Computed values

- MgPb2As2 (Cmc2_1): r²SCAN+rVV10 volume of the unit cell (Z = 4) 542.6 Å³
- Bi8CoIn3Nb4O28 (P2): DFT (r2SCAN) volume of the unit cell 619.1 Å³, number of atoms in the cell 44
- YbVO4 (I4_1/amd): DFT (r2SCAN) (remark: doubtful) volume of the unit cell (24 atoms) 309.9 Å³, volume per atom 12.91 Å³
- CaGa2N2 (Pnnm): DFT (r2SCAN) volume of the unit cell 135.0 Å³, number of formula units Z 2
- ZrNi3B (Pm-3m): MACE-MPA-0 (machine-learned potential) volume of the unit cell 61.58 Å³, number of atoms in the cell 5, volume per atom 12.32 Å³
- C18H10Cl2O2S2 (P21/c): r²SCAN+D3(BJ) volume of the unit cell (Z = 2) 746.6 Å³
- InPGe (P6_3/mmc): PET-OMat-S (machine-learned potential) (remark: doubtful: it relaxed to a cell whose proportions differ from the given one's by over 8%) volume of the unit cell (6 atoms) 138.3 Å³
- Mg3PdCu2 (P4/mmm): DFT (r2SCAN) volume of the unit cell (Z = 1) 92.40 Å³
- Ba3Y2Ge2Se4 (R-3m): r²SCAN+rVV10 volume of the unit cell (hexagonal axes, 33 atoms) 964.3 Å³, volume per atom 29.22 Å³
- HfZrCO (P4/mmm): PET-OMAD-S (machine-learned potential) volume of the unit cell (Z = 1) 48.06 Å³
- Heusler Rh2CuSn (Fm-3m): DFT-PBEsol volume of the unit cell 230.3 Å³, number of atoms in the cell 16
- ZrNiCu2Be2 (Cmmm): DFT (r2SCAN) volume of the unit cell 143.6 Å³, number of formula units Z 2, volume per atom 11.97 Å³
- RbKBr2 (Fm-3m): LAK volume of the unit cell 530.4 Å³, number of atoms in the cell 16
- YInAl2N4 (R3m): DFT-PBEsol volume of the unit cell (hexagonal axes, Z = 3) 261.0 Å³, volume per atom 10.88 Å³
- CuHgCdInTe4 (I-4): DFT (r2SCAN) volume of the unit cell (16 atoms) 524.0 Å³
- Be2TeS (P-4m2): DFT-PBE volume of the unit cell 73.77 Å³, number of formula units Z 1
- TiO2 (P6_3/mmc): MACE-MPA-0 (machine-learned potential) volume of the unit cell (Z = 4) 298.7 Å³
- Co3Si4O10F2 (P-1): r²SCAN+U+rVV10 volume of the unit cell 224.8 Å³, number of atoms in the cell 19
- kappa-carbide Co3AlC: SevenNet-0 (machine-learned potential) volume of the unit cell 51.57 Å³, number of atoms in the cell 5, volume per atom 10.31 Å³
- PbSnSSe (R3m): PET-OMat-S (machine-learned potential) volume of the unit cell (hexagonal axes, Z = 3) 330.0 Å³
- In3P2As (I-4m2): MACE-MPA-0 (machine-learned potential) volume of the unit cell 331.3 Å³, number of atoms in the cell 12, volume per atom 27.61 Å³
- Hg3STe2 (Cc): DFT-PBEsol volume of the unit cell (24 atoms) 747.4 Å³
- Rb3KCu2P2 (Pm): BEEF-vdW volume of the unit cell (8 atoms) 242.1 Å³
- Na2HfBrI5 (I4mm): DFT-PBEsol volume of the unit cell 768.6 Å³, number of formula units Z 2